{"compound": "GaAl6Sb7", "space_group": "#119", "method": "PET-OMat-S (machine-learned potential)", "remark": "without LO-TO splitting", "top optical phonon [cm⁻¹]": 330}
{"compound": "CoPtCu10", "space_group": "#12", "system": "at 3 GPa", "method": "r²SCAN", "remark": "without LO-TO splitting", "top optical phonon [cm⁻¹]": 269}